## Ba2CuIrO6 [I4/m, tetragonal]
DFT-r2SCAN results
constant-volume heat capacity at 50 K: 48 J/(mol K)
constant-volume heat capacity at 100 K: 109 J/(mol K)
constant-volume heat capacity at 200 K: 177 J/(mol K)
constant-volume heat capacity at 298 K: 208 J/(mol K)
constant-volume heat capacity at 600 K: 237 J/(mol K)
constant-volume heat capacity at 1000 K: 245 J/(mol K)

## FeSi2 [C2/m]
DFT-r2SCAN results
energy above the convex hull: 136 meV/atom
E_coh per atom: 4.81 eV per atom
electronic DOS g(EF): 0.31 per eV per atom
Sommerfeld parameter γ from the bare DOS at EF: 2.22 mJ/(mol K²)
ρ_calc: 5.15 g/cm^3
experimental value: FeSi2 (Cmce): density = 4.74 g/cm³

## AgMnO3 [P-1, triclinic]
r²SCAN+U results
energy above the convex hull: 45 meV/atom
electronic DOS g(EF): 0.06 per eV per atom
Sommerfeld parameter γ from the bare DOS at EF: 0.75 mJ/(mol K²)
ρ_calc: 6.23 g/cm^3

## K2TeS3 [P21/c]
r²SCAN+rVV10 results
entropy of lattice vibrations at 50 K: 36.6 J/(mol K)
entropy of lattice vibrations at 100 K: 91.2 J/(mol K)
entropy of lattice vibrations at 200 K: 172.2 J/(mol K)
entropy of lattice vibrations at 298 K: 226.2 J/(mol K)
entropy of lattice vibrations at 600 K: 327.0 J/(mol K)
entropy of lattice vibrations at 1000 K: 403.2 J/(mol K)

## YPt4In4 [P6_3/mmc, hexagonal]
DFT-r2SCAN results
energy above the convex hull: 0.0 meV/atom
E_coh per atom: 4.87 eV per atom
electronic DOS g(EF): 0.37 per eV per atom
Sommerfeld parameter γ from the bare DOS at EF: 7.83 mJ/(mol K²)
ρ_calc: 12.17 g/cm^3
formation energy per atom including spin-orbit coupling: -0.795 eV per atom

## PtNi [Pmmn, orthorhombic], -2% uniaxial deformation along [001]
PBEsol+DMFT results
Sommerfeld coefficient γ: 18.528 mJ/(mol K²)
experimental value: unstrained Pt0.5Ni0.5 (alloy, disordered fcc, Fm-3m): Sommerfeld coefficient = 12.81 mJ/(mol K²) (polycrystal, disordered, low-temperature specific heat)

## Sm2Co5B2 [Cmcm, orthorhombic]
DFT-r2SCAN results
electronic DOS g(EF): 0.56 per eV per atom
Sommerfeld parameter γ from the bare DOS at EF: 11.88 mJ/(mol K²)
ρ_calc: 9.03 g/cm^3
net non-4f magnetic moment: 1.61 μB per formula unit

## CoSi2 [Pnnm, orthorhombic]
PBEsol+DMFT results
Sommerfeld coefficient γ: 3.549 mJ/(mol K²)
experimental value: CoSi2 (Fm-3m): Sommerfeld coefficient = 3.69 mJ/(mol K²) (low-temperature specific heat)

## Ca3Au4In2 [C2/m, monoclinic]
DFT-r2SCAN results
energy above the convex hull: 23 meV/atom
E_coh per atom: 3.49 eV per atom
electronic DOS g(EF): 0.52 per eV per atom
Sommerfeld parameter γ from the bare DOS at EF: 10.98 mJ/(mol K²)
ρ_calc: 8.82 g/cm^3
formation energy per atom including spin-orbit coupling: -0.753 eV per atom

## Pb2MgS2Se [I4/mmm, tetragonal]
DFT-PBEsol results
lowest Γ-point phonon frequency excluding acoustic modes (imaginary reported as negative): 36.50 1/cm
mean coefficient of linear thermal expansion at room temperature: 18.29 ppm/°C
linear thermal expansion coefficient perpendicular to the c axis at room temperature: 21.00 ppm/°C
CTE ∥ c at room temperature: 12.87 ppm/°C
overall Grueneisen parameter (T = 300 K): 1.878
Cp (300 K): 148.14 J/(mol K)

## Ti3Ir3Ge2Si [P-62m, hexagonal]
PBEsol+DMFT results
Sommerfeld coefficient γ: 24.579 mJ/(mol K²)

## Sc2Mn17C2 [C2/m, monoclinic]
DFT-r2SCAN results
energy above the convex hull: 77 meV/atom
E_coh per atom: 3.77 eV per atom
electronic DOS g(EF): 0.60 per eV per atom
Sommerfeld parameter γ from the bare DOS at EF: 29.6 mJ/(mol K²)
ρ_calc: 5.94 g/cm^3

## ZrGeO4 [I41/a]
PET-OMAD-S (machine-learned potential) results
mean coefficient of linear thermal expansion at room temperature: 4.936 ppm/°C
overall Grueneisen parameter (T = 300 K): 1.099
Cp (300 K): 109.50 J/(mol K)
absolute entropy at 298.15 K: 97.20 J/(mol K)

## Y3RuSe [P2_1/m, monoclinic]
r²SCAN+rVV10 results
energy above the convex hull: 107 meV/atom
E_coh per atom: 5.39 eV per atom
electronic DOS g(EF): 0.67 per eV per atom
Sommerfeld parameter γ from the bare DOS at EF: 7.90 mJ/(mol K²)
ρ_calc: 5.71 g/cm^3

## NiSc2O5 [C2/m, monoclinic]
PET-MAD, harmonic, at constant volume, on a structure that the potential relaxed and DFT didn't results
constant-volume heat capacity CV at 298 K (MLIP, harmonic approximation): 144.0 J/(mol K)

## MnFe3N4 [I-42m, tetragonal]
DFT-r2SCAN results
energy above the convex hull: 44 meV/atom
E_coh per atom: 4.76 eV per atom
electronic DOS g(EF): 0.33 per eV per atom
Sommerfeld parameter γ from the bare DOS at EF: 6.16 mJ/(mol K²)
ρ_calc: 5.32 g/cm^3

## VTaSi [P4/nmm, tetragonal]
PBEsol+DMFT results
Sommerfeld coefficient γ: 7.584 mJ/(mol K²)

## B2 PtTi, under 16 GPa pressure
PBEsol+DMFT results
Sommerfeld coefficient γ: 7.034 mJ/(mol K²)

## SrCuP2O7 [P2_1/c, monoclinic]
DFT-r2SCAN results
constant-volume heat capacity at 50 K: 31 J/(mol K)
constant-volume heat capacity at 100 K: 80 J/(mol K)
constant-volume heat capacity at 200 K: 144 J/(mol K)
constant-volume heat capacity at 298 K: 183 J/(mol K)
constant-volume heat capacity at 600 K: 238 J/(mol K)
constant-volume heat capacity at 1000 K: 260 J/(mol K)

## Hf2VSe4Te2 [C2/m, monoclinic], under 1.5 GPa pressure
PBEsol+DMFT results
Sommerfeld coefficient γ: 57.726 mJ/(mol K²)

## Ag4As [I4/m, tetragonal]
DFT-r2SCAN results
energy above the convex hull: 88 meV/atom
E_coh per atom: 2.78 eV per atom
electronic DOS g(EF): 0.34 per eV per atom
Sommerfeld parameter γ from the bare DOS at EF: 4.00 mJ/(mol K²)
ρ_calc: 9.52 g/cm^3

## Sr2Ca3Ga2 [C2/m]
DFT-r2SCAN results
energy above the convex hull: 50 meV/atom
E_coh per atom: 2.50 eV per atom
electronic DOS g(EF): 0.83 per eV per atom
Sommerfeld parameter γ from the bare DOS at EF: 13.65 mJ/(mol K²)
ρ_calc: 2.89 g/cm^3

## La2RuGa6 [Fm-3m]
DFT-r2SCAN results
energy above the convex hull: 39 meV/atom
E_coh per atom: 4.12 eV per atom
electronic DOS g(EF): 0.64 per eV per atom
Sommerfeld parameter γ from the bare DOS at EF: 13.50 mJ/(mol K²)
ρ_calc: 7.37 g/cm^3

## MgLaPd2Ge2 [P-3m1, trigonal]
PBEsol+DMFT results
Sommerfeld coefficient γ: 7.314 mJ/(mol K²)

## PtAu2Zn2 [Cmmm, orthorhombic]
DFT-r2SCAN results
energy above the convex hull: 22 meV/atom
E_coh per atom: 3.43 eV per atom
electronic DOS g(EF): 0.21 per eV per atom
Sommerfeld parameter γ from the bare DOS at EF: 2.45 mJ/(mol K²)
ρ_calc: 15.09 g/cm^3
formation energy per atom including spin-orbit coupling: -0.328 eV per atom

## HfTi2Ir2In3 [Amm2]
DFT-r2SCAN results
energy above the convex hull: 15 meV/atom
E_coh per atom: 5.27 eV per atom
electronic DOS g(EF): 0.24 per eV per atom
Sommerfeld parameter γ from the bare DOS at EF: 4.48 mJ/(mol K²)
ρ_calc: 11.34 g/cm^3
formation energy per atom including spin-orbit coupling: -0.627 eV per atom

## Cr3Ge [Fm-3m, cubic]
PBEsol+DMFT results
Sommerfeld coefficient γ: 15.960 mJ/(mol K²)

## Heusler NbCo2Sn
PBEsol+DMFT results
Sommerfeld coefficient γ: 31.720 mJ/(mol K²)

## zinc-blende InBi
DFT-PBEsol results
mean coefficient of linear thermal expansion at room temperature: 2.444 ppm/°C
overall Grueneisen parameter (T = 300 K): 0.245
Cp (300 K): 49.06 J/(mol K)
absolute entropy at 298.15 K: 103.04 J/(mol K)
experimental value: InBi (P4/nmm): linear thermal expansion coefficient = 60 10⁻⁶/K (along a, 300 K); InBi (B10 tetragonal, P4/nmm): Grüneisen parameter = 0.6 (298 K, approximate value)

## Ta4C2SbAs [P-6m2, hexagonal]
DFT-r2SCAN results
energy above the convex hull: 93 meV/atom
E_coh per atom: 7.07 eV per atom
electronic DOS g(EF): 0.43 per eV per atom
Sommerfeld parameter γ from the bare DOS at EF: 8.08 mJ/(mol K²)
ρ_calc: 13.09 g/cm^3
formation energy per atom including spin-orbit coupling: -0.507 eV per atom

## Ta2Nb5Sn [I4/mmm, tetragonal]
DFT-r2SCAN results
energy above the convex hull: 89 meV/atom
E_coh per atom: 6.47 eV per atom
electronic DOS g(EF): 1.08 per eV per atom
Sommerfeld parameter γ from the bare DOS at EF: 20.48 mJ/(mol K²)
ρ_calc: 10.6 g/cm^3
formation energy per atom including spin-orbit coupling: -0.057 eV per atom

## Mn3Co20B6 [Fm-3m, cubic]
DFT-r2SCAN results
energy above the convex hull: 44 meV/atom
E_coh per atom: 5.01 eV per atom
electronic DOS g(EF): 0.75 per eV per atom
Sommerfeld parameter γ from the bare DOS at EF: 51.3 mJ/(mol K²)
ρ_calc: 8.23 g/cm^3